When HfSi6 (space group Cmcm) is calculated with r²SCAN, the volume of the conventional unit cell is 1572 Å³ and the number of atoms in the cell is 84.
When ZnHfO<sub>3</sub> (space group Amm2) is calculated with PBE0+SOC, the cell volume V is 170.3 Å³ and the number of formula units Z is 2.
We ran DFT-LDA on CuSbSn (space group P4/nmm) and found that its unit cell volume (6 atoms) is 131.5 Å³.
We ran GGA-PBE on cubic rubidium zinc fluoride and found that its volume of the conventional unit cell (5 atoms) is 73.64 Å³ and its volume per atom is 14.73 Å³.
We ran r²SCAN on Zr5Te4 (space group I4/m) and found that its cell volume V is 457.9 Å³ and its number of atoms in the cell is 18.
When Ni<sub>5</sub>V<sub>2</sub>O<sub>12</sub> (space group P-1) is calculated with r2SCAN+rVV10, the cell volume is 196.7 Å³ and the number of atoms in the cell is 19.
When ScCuGe (space group P6<sub>3</sub>mc) is calculated with r²SCAN, the unit cell volume is 97.74 Å³ and the number of formula units Z is 2.
When Pb<sub>15</sub>Zr<sub>16</sub>TaO<sub>48</sub> (space group P1) is calculated with r²SCAN, the unit-cell volume (80 atoms) is 1165 Å³.
We ran EAM (force field) on Ni<sub>8</sub>Cu<sub>3</sub> (space group C2/m) and found that its cell volume is 245.1 Å³ and its number of atoms in the cell is 22.
We ran r²SCAN on HfCuSiP (space group P4/nmm) and found that its unit cell volume is 118.8 Å³ and its number of atoms in the cell is 8.
We ran GFN1-xTB (tight binding) on AlB<sub>5</sub>N<sub>6</sub> (space group P3m1) and found that its volume of the conventional unit cell (Z = 1) is 81.15 Å³.
We ran HSE on Ag2ScPd2 (space group C2/m) and found that its unit-cell volume (Z = 2) is 169.6 Å³.